Simulation summary

## TiTaNbAl (space group F-43m), using the TiTaMoAl cell parameters
PET-OMAD-S (machine-learned potential) results
lowest optical-branch frequency at the BZ center (negative for an imaginary mode): 162.0 cm-1

## Zr6ZnAl (space group P4/mmm)
DFT (r2SCAN) results
electronic DOS at the Fermi energy: 0.88 per eV per atom

## Mg3Cu2 (space group P-3m1)
PET-MAD-S 1.6 (machine-learned potential) results
C44: 31.54 GPa
Poisson's ratio (Hill): 0.317
polycrystalline P-wave velocity: 4.908 km/s
aggregate shear-wave velocity V_S: 2.538 km/s
Debye characteristic temperature from elastic data: 323.3 K

## CaSbO3 (space group C2/m)
DFT (PBEsol) results
m_h* (harmonic average over directions): 1.041 m_e
Hill-averaged shear modulus G_H: 51.58 GPa
Young's modulus (Voigt–Reuss–Hill average): 137.9 GPa
Poisson's ratio (Hill): 0.337
polycrystalline P-wave velocity: 6.369 km/s

## Pb3GeO5 (space group P21), bismuth substitutional on lead (Bi_{Pb}), on the 2a site, fractional coordinates 0.48, 0.25, 0.05
r2SCAN with HSE06 band edges results
FWHM at 300 K of the luminescence from hole capture by a centre of charge 0: 0.67 eV

## Hf4AlSi4 (space group C2/m)
DFT (r2SCAN) results
elastic stiffness C46: 6.0 GPa

## Rb2GeF4Br2 (space group I4/mmm), +2.25% biaxial strain in the (100) plane
DFT (PBEsol) results
strain energy E_s: 2.201 meV atom⁻¹
mean biaxial stress (tension positive): 0.611 GPa

## RbKRhCl6 (space group P312)
r2SCAN+rVV10 results
E_above_hull: 124 meV atom⁻¹
atomisation energy per atom: 3.11 eV atom⁻¹
density: 2.58 g cm⁻³

## Nb2NiSe6 (space group C2/m)
r2SCAN+rVV10 results
modulus of elasticity in shear: 20.8 GPa
modulus of elasticity in tension: 53.4 GPa
Poisson's ratio σ: 0.28
density: 6.09 g cm⁻³
K: 32.3 GPa
universal elastic anisotropy index: 4.2

## ZrTiAg (space group I4mm), under uniaxial strain of -1% in the [100] direction
DFT-LDA results
theoretical electronic band gap: 0.0 eV

## BaZn2(AsO4)2 (space group R-3)
r2SCAN shifted to the HSE06 gap results
direct absorption edge (α = 1 μm⁻¹): 5.63 eV
theoretical offset of the absorption onset above the band gap: 0.85 eV
direct absorption edge (α = 10 μm⁻¹): 5.99 eV
absorption coefficient at 589 nm from direct transitions: 0.00 per μm
ideal PCE at 0.5 μm absorber thickness (direct transitions only): 0.0 %

## Ag5In2Ga4 (space group C2/m)
DFT (r2SCAN) results
nearest-neighbour Ga–Ga distance: 2.56 Å
nearest-neighbour bond length d(Ag–Ga): 2.67 Å
nearest-neighbour bond length d(In–Ga): 2.78 Å

## KPb2LaSe4 (space group P2/m)
r2SCAN+rVV10 results
nearest-neighbour bond length d(La–Se): 3.00 Å
nearest-neighbour bond length d(Pb–Se): 3.03 Å
nearest-neighbour bond length d(K–Se): 3.13 Å

## CdZnSe2 (space group P-4m2)
r2SCAN and r2SCAN+rVV10 results
remark: signs depend on the cell's orientation
Pockels coefficient r51: 3.24 pm/V
Pockels coefficient r13: 2.84 pm/V

## Ga7BN8 (space group Cm), boron antisite on the nitrogen site (B_{N}), 4b site (0.08, 0.28, 0.53)
DD-RSH-CAM results
transition level (1−/2+) above E_v: 2.28 eV
transition level (1−/2+) below E_c: 1.57 eV
double acceptor level (2−/1−) above E_v: 3.23 eV
double acceptor level (2−/1−) below E_c: 0.62 eV

## GeSb4S7 (space group P21/m)
r2SCAN+rVV10 results
number of electrons in occupied 4s states per Ge atom: 1.9
germanium 4s band centre (filled states only, valence band top at zero): -6.27 eV
number of electrons in occupied 4p states per Ge atom: 1.9
number of electrons in occupied 5s states per Sb atom: 1.9
antimony 5s band centre (filled states only, valence band top at zero): -8.28 eV
number of electrons in occupied 5p states per Sb atom: 2.4

## C11H10CdN2O5 (space group P-1)
r2SCAN+rVV10 results
modulus of elasticity in shear: 7.7 GPa
modulus of elasticity in tension: 20.4 GPa
Poisson's ratio σ: 0.32
density: 2.14 g cm⁻³
K: 14.9 GPa
universal elastic anisotropy index: 5.4

## antiperovskite La3PbC
PBEsol + spin-orbit coupling results
Δ_SC: 0.60 meV
relative width of the superconducting gap distribution: 90 %
London penetration depth λ_L: 93 nm
SC coherence length (ξ): 81 nm
γ (with electron-phonon mass enhancement): 11 mJ/(K² mol of formula units)
total DOS at the Fermi level (both spins): 0.51 per eV per atom

## Na2ZnSi2S6 (space group Cc)
r2SCAN + spin-orbit coupling results
r²SCAN energy gap with spin-orbit interaction: 3.67 eV

## YTaO4 (space group Cmc21), under uniaxial strain of +1.5% in the [001] direction
HSE06+BSE results
lowest direct exciton binding energy: 0.490 eV
energy of the first bright exciton: 4.808 eV
refractive index at 589 nm including excitonic effects: 2.205

## SrBe2H6 (space group C2/m)
DFT (r2SCAN) results
⟨V_Bader⟩(Sr): 18.8 Å³
⟨V_Bader⟩(Be): 2.0 Å³
⟨V_Bader⟩(H): 10.5 Å³

## Sc5HfN5(201) surface (space group C2/m)
DFT (r2SCAN) results
electron work function: 2.3 eV

## Ti6Ga2As (space group P-62m)
DFT (r2SCAN) results
modulus of the arsenic nuclear quadrupole coupling e²Qq/h: 35.7 MHz
highest As NQR frequency: 17.8 MHz

## BeCN2 (space group I-4m2), lithium substitutional on beryllium (Li_{Be}), equilibrated with the crystal's decomposition phases
r2SCAN with HSE06 band edges results
remark: further charges may be stable
midgap formation energy: 0.11 eV

## BaSiTe3(100) surface (space group P-1), 16.9-Å-thick slab
PBEsol+D3(BJ) results
remark: doubtful: it includes the strain energy of another functional's geometry
surface energy γ: 0.3 J/m²

## Zn2CrAl3O8 (space group R-3m)
DFT (PBEsol) results
average volume per atom: 10 A^3/atom

## InGaSeS (space group P-3m1)
r2SCAN+rVV10 results
theoretical smallest valence-to-conduction band separation at the same k-point: 1.27 eV

## In4Al2N5P (space group P3m1), carbon substitutional on nitrogen (C_{N}) (site 5 of 5), site fraction 1/15
DFT-LDA results
remark: doubtful: it includes the strain energy of another functional's geometry
ΔE_sub: 3.0 eV

## Sr5As4 (space group Cmce)
r2SCAN + spin-orbit coupling results
remark: The undoped crystal's own electrons and holes change the coefficient by 10 μV/K or more up to 10¹⁸ per cm³ at 600 K and up to 10¹⁹ at 900 K, and the second set's often at heavier doping and lower temperature too. Those values hang on the gap, and on giving electrons and holes the same relaxation time. r2SCAN usually makes a gap too narrow. HSE06 gives these bands a gap of 1.03 eV
undoped Seebeck coefficient at 600 K in the density-of-states scattering model: 442 μV K⁻¹
undoped Seebeck coefficient at 900 K in the density-of-states scattering model: 272 μV K⁻¹

## YNb2Pd9 (space group I4/mmm)
DFT (r2SCAN) results
interband imaginary permittivity ε″ at 3 eV: 24
interband imaginary permittivity ε″ at 5 eV: 8.4

## LiZrRhSi (space group F-43m)
DFT (r2SCAN) results
bulk modulus: 153 GPa

## C8H6CuN3 (space group P21/c)
r2SCAN+rVV10 results
electric field gradient (EFG) V_zz at copper nuclei: 16.0 ×10²¹ V/m²
asymmetry parameter of the electric field gradient at Cu: 0.35
modulus of the copper nuclear quadrupole coupling e²Qq/h: 85.4 MHz
highest Cu NQR frequency: 43.6 MHz